Simulation summary

* Nb₅Ni [Cmmm], -2% (001) biaxial strain: DFT (r2SCAN) longest Ni bond length in the first coordination shell 3.376 Å, εzz (z normal to the (001) plane) 2.203 %
* NiN₄H₆O₄ [C2/m], under an applied pressure of 6 GPa: r2SCAN+rVV10 longest Ni bond length in the first coordination shell 1.872 Å, ΔV/V -18.73 %
* Cu₄Ni₂SiGeO₁₀ [Cm], uniaxially strained by +2.25% along [001]: DFT (r2SCAN) longest Ni bond length in the first coordination shell 2.165 Å, mean transverse strain ε_trans -0.779 %